DFT results

- Nb₂V₃Mo [R3̄m]: r2SCAN+SOC unit cell volume (hexagonal axes) 280.7 Å³, number of atoms in the cell 18
- Cu₇GeSi [P3m1]: DFT (PBE) conventional cell volume (Z = 1) 112.1 Å³, volume per atom 12.46 Å³
- HfCuIn [P6̄2m]: BLYP volume of the conventional unit cell (9 atoms) 174.0 Å³
- Sr₂Cu₃O₅ [Cmmm]: hybrid DFT (HSE06) (remark: doubtful: it relaxed to a cell whose proportions differ from the given one's by over 8%) cell volume 269.0 Å³, number of atoms in the cell 20
- Ba₂AcNbO₆ [R3̄]: DFT (r2SCAN) cell volume (hexagonal axes) 504.0 Å³, number of atoms in the cell 30
- In4As3N [P-43m]: DFT (r2SCAN) conventional cell volume 197.7 Å³, number of atoms in the cell 8
- Sn4As3 [R-3m]: B3LYP unit-cell volume (hexagonal axes) 588.0 Å³, number of atoms in the cell 21
- YbCu₄Ag [F4̄3m]: DFT (r2SCAN) cell volume V 353.0 Å³, number of formula units Z 4, volume per atom 14.71 Å³
- Fe₂MoO₆ [Pbcn]: r2SCAN+U volume of the unit cell 378.7 Å³, number of formula units Z 4
- SbSO3F [P21/m]: DFT (PBEsol) (remark: doubtful) cell volume (12 atoms) 204.3 Å³, volume per atom 17.02 Å³
- TiNbRu [I4mm]: DFT (r2SCAN) unit-cell volume (Z = 2) 94.74 Å³
- Sr₂Ca(PO₄)₂ [R3̄m]: DFT (r2SCAN) volume of the unit cell (hexagonal axes) 483.6 Å³, number of atoms in the cell 39
- cubic V₃Si: rev-vdW-DF2 cell volume 103.0 Å³, number of atoms in the cell 8
- Sn₂SiSe₆ [Ibam]: r2SCAN+rVV10 volume of the conventional unit cell 1098 Å³, number of formula units Z 4
- MgSnZn₂O₄ [Pmm2]: DFT (r2SCAN) volume of the unit cell (Z = 1) 106.6 Å³, volume per atom 13.33 Å³
- BaGa₃Al₄ [P4/mmm]: DFT (PBEsol) volume of the conventional unit cell 164.7 Å³, number of atoms in the cell 8